At the DFT (r2SCAN) level, rhombohedral Sr3HoRhO6 (space group R-3c, no. 167) (at a temperature of 600 K) shows a median mean free path of heat carriers of 13 nm, a median group velocity vg of the heat carriers of 2.9 km s⁻¹ and a median lifetime of heat-carrying phonons of 3.8 ps.
At the DFT (r2SCAN) level, double perovskite Sr2NdTaO6 (at a temperature of 300 K) shows a median mean free path of heat carriers of 16 nm, a median group velocity vg of the heat carriers of 2.6 km s⁻¹ and a median lifetime of heat-carrying phonons of 5.4 ps.